Computed values

Mn3RhPd2As3 [Amm2, orthorhombic] / r2SCAN / compression modulus 119 GPa
Bi3SbTe6, neutral antimony-on-bismuth antisite defect (Sb_Bi) (site 1 of 3) in a sheet, calculated in a cell of 20 atoms / r2SCAN (remark: doubtful) / EA 4.44 eV
tetragonal PTO [P4mm, tetragonal], +2.4% biaxial strain parallel to (001), zero out-of-plane strain / PW91+SOC (remark: doubtful: it relaxed to a cell whose proportions differ from the given one's by over 8%) / E(ε) − E(0) 11.13 meV/atom / mean in-plane stress σ_∥ (positive = tensile) 5.354 GPa
Cs2Ag2ZrTe4 [C222, orthorhombic] / r²SCAN+rVV10 / G 12.8 GPa / Young's modulus of elasticity 32 GPa
CdZn3Se4 [Cm] / PBEsol / compression modulus 60 GPa
AgSrO2 [Cmcm] / r²SCAN+rVV10, from the optical spectrum / ħω_p (Drude) 3.40 eV
half-Heusler niobium iron antimonide / PBEsol (remark: doubtful) / ε_s 42.2
YGeSbO6 [Cm, monoclinic] / r2SCAN / average electron effective mass 0.42 m0